Q: What does r2SCAN give for Y3RhAg (C2/m, #12)?
A: The energy above the ground-state hull is 64 meV per atom, the E_coh per atom is 4.60 eV atom⁻¹, the DOS(EF) is 0.79 per eV per atom, the bare electronic specific heat coefficient γ is 9.30 mJ/(mol K²) and the ρ is 6.44 g/cm³.